DFT results

At the RPA+ on HSE06's orbitals level, Pt(i) diffusion in GaAs (gallium arsenide) (net charge 0) shows a migration barrier (in all three dimensions) of 0.55 eV.